First-principles data

[r2SCAN+rVV10] GdTlSe2 in R-3m, no. 166: vibrational Helmholtz energy A_vib at 50 K = 17 meV per atom, vibrational Helmholtz energy A_vib at 200 K = -23 meV per atom, vibrational Helmholtz energy A_vib at 298 K = -66 meV per atom, vibrational Helmholtz energy A_vib at 600 K = -243 meV per atom, vibrational Helmholtz energy A_vib at 1000 K = -537 meV per atom
[r²SCAN] Sn6Mn6Zr in P6/mmm, no. 191: vibrational Helmholtz energy A_vib at 50 K = 26 meV per atom, vibrational Helmholtz energy A_vib at 100 K = 21 meV per atom, vibrational Helmholtz energy A_vib at 200 K = -1 meV per atom, vibrational Helmholtz energy A_vib at 298 K = -34 meV per atom, vibrational Helmholtz energy A_vib at 600 K = -180 meV per atom, vibrational Helmholtz energy A_vib at 1000 K = -433 meV per atom
[r2SCAN+rVV10] InAu2Te3 in Cc, no. 9: vibrational Helmholtz energy A_vib at 50 K = 15 meV per atom, vibrational Helmholtz energy A_vib at 100 K = 6 meV per atom, vibrational Helmholtz energy A_vib at 200 K = -28 meV per atom, vibrational Helmholtz energy A_vib at 298 K = -74 meV per atom, vibrational Helmholtz energy A_vib at 600 K = -259 meV per atom, vibrational Helmholtz energy A_vib at 1000 K = -564 meV per atom
[r²SCAN] Ni7PdSi8 in P-1: vibrational Helmholtz energy A_vib at 50 K = 47 meV per atom, vibrational Helmholtz energy A_vib at 100 K = 46 meV per atom, vibrational Helmholtz energy A_vib at 200 K = 35 meV per atom, vibrational Helmholtz energy A_vib at 298 K = 15 meV per atom, vibrational Helmholtz energy A_vib at 600 K = -87 meV per atom, vibrational Helmholtz energy A_vib at 1000 K = -280 meV per atom
[r2SCAN+U+rVV10] Ni(BF4)2 in C2/c: vibrational Helmholtz energy A_vib at 50 K = 84 meV per atom, vibrational Helmholtz energy A_vib at 100 K = 82 meV per atom, vibrational Helmholtz energy A_vib at 200 K = 72 meV per atom, vibrational Helmholtz energy A_vib at 298 K = 55 meV per atom, vibrational Helmholtz energy A_vib at 600 K = -30 meV per atom, vibrational Helmholtz energy A_vib at 1000 K = -195 meV per atom
[r2SCAN+U] gasparite-(Ce) (cerium(III) arsenate): vibrational Helmholtz energy A_vib at 50 K = 69 meV per atom, vibrational Helmholtz energy A_vib at 100 K = 67 meV per atom, vibrational Helmholtz energy A_vib at 200 K = 56 meV per atom, vibrational Helmholtz energy A_vib at 298 K = 37 meV per atom, vibrational Helmholtz energy A_vib at 600 K = -55 meV per atom, vibrational Helmholtz energy A_vib at 1000 K = -232 meV per atom
[r²SCAN] Ni5Al3 in Cmmm: vibrational Helmholtz energy A_vib at 50 K = 45 meV per atom, vibrational Helmholtz energy A_vib at 100 K = 43 meV per atom, vibrational Helmholtz energy A_vib at 200 K = 32 meV per atom, vibrational Helmholtz energy A_vib at 298 K = 11 meV per atom, vibrational Helmholtz energy A_vib at 600 K = -94 meV per atom, vibrational Helmholtz energy A_vib at 1000 K = -292 meV per atom
[r2SCAN+rVV10] tantalum(V) oxide (Ta2O5) in C2/m, no. 12: vibrational Helmholtz energy A_vib at 50 K = 68 meV per atom, vibrational Helmholtz energy A_vib at 100 K = 66 meV per atom, vibrational Helmholtz energy A_vib at 200 K = 56 meV per atom, vibrational Helmholtz energy A_vib at 298 K = 39 meV per atom, vibrational Helmholtz energy A_vib at 600 K = -50 meV per atom, vibrational Helmholtz energy A_vib at 1000 K = -223 meV per atom